First-principles data

r2SCAN+rVV10 gives MgTi2B2O2 (space group R-3m) a unit-cell volume (hexagonal axes) of 190.1 Å³, a number of atoms in the cell of 21 and a volume per atom of 9.050 Å³. HSE predicts that Al<sub>6</sub>TeO<sub>12</sub> (space group P-1) has a unit-cell volume (Z = 2) of 373.5 Å³. GGA-PBE predicts that BaAl<sub>2</sub>ZrO<sub>6</sub> (space group R32) has a unit-cell volume (hexagonal axes) of 336.5 Å³, a number of formula units Z of 3 and a volume per atom of 11.22 Å³. BEEF-vdW gives Y<sub>4</sub>Au<sub>3</sub>Sb (space group I4/mmm) a unit-cell volume of 393.3 Å³, a number of atoms in the cell of 16 and a volume per atom of 24.58 Å³.